Computed values

compound; space group; method; remark; total spin moment [μB per formula unit]
RuZn₃; I4/mmm; DFT-r2SCAN; -; 0.00
Sc₂TiN₃; P3̄m1; r2SCAN+rVV10; -; 0.00
SnV₄O₁₂; P1̄; DFT-r2SCAN; -; 0.00
Li2TlBO3; Pmmn; DFT-r2SCAN; -; 0.00
ZrGeTe; Pnma; DFT-r2SCAN; -; 0.00
PaPt; Cmcm; DFT-r2SCAN; the magnetic order is undecided; 0.71
ZnMnSn₂O₆; R3; DFT-HSE06; -; 0.00
CaMnN₂; P6₃/mmc; DFT-PBE; another spin order may be lower; 2.96
Cu₁₀Si₃; P4̄3m; DFT-r2SCAN; -; 0.00
CdGe2O5; P-1; DFT-HSE06; -; 0.00
LiBeSb; P6₃mc; r2SCAN+rVV10; -; 0.00
Li₂HgS₂; P4̄m2; r2SCAN+rVV10; -; 0.00
Sc2MgHg; Fm-3m; r2SCAN+rVV10; the magnetic order is undecided; 0.00
FeSb₈(BF₄)₇F₃₆; Pm; r2SCAN+rVV10; the magnetic order is undecided; 5.00
RbCuInF₆; P3̄1m; DFT-r2SCAN; another spin order may be lower; 1.14
Sr₂Au₅Cd₁₂; R3̄m; DFT-r2SCAN; -; 0.00